DFT results

1. Na9Li16Lu6Ir5 (P4/mmm): r²SCAN solar absorptivity of a planar surface 18 %, −ε1/ε2 at 633 nm 3.57, reflectance at 633 nm 86 %, light transmittance τv of a layer of thickness 10 nm under daylight illumination 68 %, polarised reflectance contrast ΔR at 633 nm 2 points, second-highest principal plasma energy divided by the highest 1
2. YCd3 (Pm-3m): r²SCAN solar absorptivity of a planar surface 31 %, −ε1/ε2 at 532 nm 0.52, reflectance at 532 nm 55 %, light transmittance τv of a layer of thickness 10 nm under daylight illumination 39 %, polarised reflectance contrast ΔR at 532 nm 0 points
3. PdAs (Pm-3m): r²SCAN solar absorptivity of a planar surface 31 %, −ε1/ε2 at 532 nm 0.12, reflectance at 532 nm 47 %, light transmittance τv of a layer of thickness 10 nm under daylight illumination 36 %, polarised reflectance contrast ΔR at 532 nm 0 points
4. Hg5H2ClF2 (C2/m): r2SCAN+rVV10 solar absorptivity of a planar surface 50 %, −ε1/ε2 at 633 nm 0.39, reflectance at 633 nm 49 %
5. Pd2IrTe6 (P-31m): r2SCAN+rVV10 solar absorptivity of a planar surface 37 %, second-highest principal plasma energy divided by the highest 1, average C_abs/V of a small sphere in water (λ = 400–700 nm) 15.6 μm² per μm³
6. Li2Zn3Al (P6_3/mmc): r²SCAN solar absorptivity of a planar surface 31 %, −ε1/ε2 at 300 nm 1.54, reflectance at 300 nm 70 %, light transmittance τv of a layer of thickness 10 nm under daylight illumination 13 %, polarised reflectance contrast ΔR at 300 nm 5 points
7. Pd9HgTlPb (I4mm): r²SCAN solar absorptivity of a planar surface 36 %, −ε1/ε2 at 633 nm 0.39, reflectance at 633 nm 61 %, light transmittance τv of a layer of thickness 10 nm under daylight illumination 26 %
8. Li2InGa (F-43m): r²SCAN solar absorptivity of a planar surface 42 %, −ε1/ε2 at 250 nm 2.27, reflectance at 250 nm 77 %, light transmittance τv of a layer of thickness 10 nm under daylight illumination 13 %